Simulation summary

MnRuO₇S [No. 2]
functional: r2SCAN+U+rVV10
remark: the magnetic order is undecided
net magnetic moment: 2.17 μB/formula unit

CoCuFrS₂ [No. 119]
functional: DFT-r2SCAN
net magnetic moment: 0.00 μB/formula unit

Ga₂BeO₄ [No. 122]
functional: DFT-r2SCAN
net magnetic moment: 0.00 μB/formula unit

RbOH·3H₂O [No. 8]
functional: DFT-r2SCAN
net magnetic moment: 0.00 μB/formula unit

Ti₂ScSe₄ [No. 12]
functional: DFT-r2SCAN
net magnetic moment: 0.00 μB/formula unit

Na2RuIrO6 [R-3]
functional: r2SCAN+rVV10
net magnetic moment: 0.00 μB/formula unit

Cd₂Mg₂SeS₃ [No. 166]
functional: r2SCAN+rVV10
net magnetic moment: 0.00 μB/formula unit

CsCl-type CoSi [Pm-3m]
functional: DFT-PBE
net magnetic moment: 0.62 μB/formula unit